Calculated properties

formula  space group  method  unit cell volume [Å³]  number of atoms in the cell
C10H10Br4N2Pt  C2/m  r2SCAN+D3(BJ)  673.8  54